[DFT-r2SCAN] Sc3O4 (Pm-3m, cubic): least plasma energy over polarisations = 4.48 eV, ratio of the second-greatest to the greatest of the three principal plasma energies = 1, share of sunlight that a flat surface absorbs = 42 %, transmittance of daylight through a film 10 nm thick = 93 %, plasmonic quality −ε1/ε2 at 633 nm = 1.72, reflectance at 633 nm = 60 %
[DFT-r2SCAN] Cs2Li2As (R-3m, rhombohedral): least plasma energy over polarisations = 1.23 eV, ratio of the second-greatest to the greatest of the three principal plasma energies = 1, share of sunlight that a flat surface absorbs = 80 %, transmittance of daylight through a film 10 nm thick = 78 %, plasmonic quality −ε1/ε2 at 633 nm = 0.00, reflectance at 633 nm = 16 %
[DFT-r2SCAN] Li8Cu3AlSi4 (P-43m, cubic): least plasma energy over polarisations = 4.98 eV, ratio of the second-greatest to the greatest of the three principal plasma energies = 1, share of sunlight that a flat surface absorbs = 46 %, transmittance of daylight through a film 10 nm thick = 52 %, plasmonic quality −ε1/ε2 at 633 nm = 0.00, reflectance at 633 nm = 20 %
[r2SCAN+rVV10] CaY6Bi2MgSe6 (Fm-3m, cubic): least plasma energy over polarisations = 3.96 eV, ratio of the second-greatest to the greatest of the three principal plasma energies = 1, share of sunlight that a flat surface absorbs = 58 %, transmittance of daylight through a film 200 nm thick = 6 %, plasmonic quality −ε1/ε2 at 555 nm = 0.00, reflectance at 555 nm = 15 %
[DFT-r2SCAN] Sr21La6O26 (Immm, orthorhombic): least plasma energy over polarisations = 1.81 eV, ratio of the second-greatest to the greatest of the three principal plasma energies = 0.90, share of sunlight that a flat surface absorbs = 68 %, transmittance of daylight through a film 200 nm thick = 10 %, plasmonic quality −ε1/ε2 at 555 nm = 0.00, reflectance at 555 nm = 7 %